{"compound": "FeV2Se4", "space_group": "P2/m, #10", "method": "r2SCAN", "unit cell volume (Z = 1) [Å³]": 137.3}
{"compound": "La3Si2", "space_group": "P4/mbm, #127", "method": "r²SCAN+D3", "unit cell volume (Z = 2) [Å³]": 277.4, "volume per atom [Å³]": 27.74}
{"compound": "HfGeS", "space_group": "P4/nmm, #129", "method": "r2SCAN", "unit cell volume (6 atoms) [Å³]": 104.2, "volume per atom [Å³]": 17.37}
{"compound": "Al2GaP3", "space_group": "Imm2, #44", "method": "PBEsol", "unit cell volume [Å³]": 244.2, "number of atoms in the cell": 12}
{"compound": "Cr3Si-type Mo3Al", "method": "EAM (force field)", "unit cell volume (Z = 2) [Å³]": 131.8}
{"compound": "CuC2N2O2", "space_group": "P-1, #2", "method": "rVV10", "remark": "not the ground state", "unit cell volume [Å³]": 90.11, "number of formula units Z": 1}
{"compound": "HfScNb2", "space_group": "Cmm2", "method": "PBEsol", "unit cell volume [Å³]": 157.6, "number of atoms in the cell": 8}
{"compound": "Sc6Pt5Ag", "space_group": "Immm", "method": "r2SCAN", "unit cell volume [Å³]": 432.0, "number of atoms in the cell": 24}
{"compound": "sphalerite (zinc(II) sulfide)", "method": "HSE06", "unit cell volume [Å³]": 159.8, "number of atoms in the cell": 8}
{"compound": "Na2NiMnO4", "space_group": "P2/c, #13", "method": "r²SCAN+U", "unit cell volume (16 atoms) [Å³]": 161.0, "volume per atom [Å³]": 10.06}
{"compound": "BaCu2S2", "space_group": "I4_1/amd, #141", "method": "r2SCAN", "unit cell volume (Z = 4) [Å³]": 499.8}
{"compound": "Ta2Ti3Ge", "space_group": "R-3m", "method": "PBEsol", "unit cell volume (hexagonal axes) [Å³]": 290.9, "number of atoms in the cell": 18}
{"compound": "GdMn2Si2", "space_group": "I4/mmm", "method": "r2SCAN", "unit cell volume [Å³]": 160.6, "number of formula units Z": 2}
{"compound": "LiPd2Pb", "space_group": "Fm-3m, #225", "method": "r2SCAN", "unit cell volume (Z = 4) [Å³]": 266.1}
{"compound": "Cs3Au3As2", "space_group": "R-3m, #166", "method": "r2SCAN", "unit cell volume (hexagonal axes, Z = 3) [Å³]": 811.9}
{"compound": "CdHgSeTe", "space_group": "R3m", "method": "PBE", "unit cell volume (hexagonal axes) [Å³]": 400.0, "number of formula units Z": 3, "volume per atom [Å³]": 33.33}
{"compound": "Zn2CdO3", "space_group": "Cmc2_1, #36", "method": "CHGNet 0.3.0 (machine-learned potential)", "unit cell volume (24 atoms) [Å³]": 330.4}
{"compound": "LaRu4Sb12", "space_group": "Im-3, #204", "method": "SCAN", "unit cell volume (Z = 2) [Å³]": 800.4, "volume per atom [Å³]": 23.54}
{"compound": "rock-salt LaAs", "space_group": "Fm-3m", "method": "r²SCAN+rVV10", "unit cell volume [Å³]": 235.6, "number of atoms in the cell": 8}
{"compound": "CaPd2Al3", "space_group": "P6/mmm", "method": "PBE", "unit cell volume (6 atoms) [Å³]": 109.5}
{"compound": "Ti2Ta2Ir5Ni", "space_group": "P4mm, #99", "method": "PBEsol", "unit cell volume [Å³]": 148.1, "number of formula units Z": 1}
{"compound": "Ca3SrTa2O9", "space_group": "P63/m", "method": "r2SCAN", "unit cell volume (30 atoms) [Å³]": 442.7, "volume per atom [Å³]": 14.76}
{"compound": "Lu7Pd2Te2", "space_group": "Imm2, #44", "method": "r²SCAN+rVV10", "unit cell volume [Å³]": 550.7, "number of formula units Z": 2, "volume per atom [Å³]": 25.03}
{"compound": "Ti4InO2S", "space_group": "P-6m2, #187", "method": "PBEsol", "unit cell volume [Å³]": 104.4, "number of formula units Z": 1}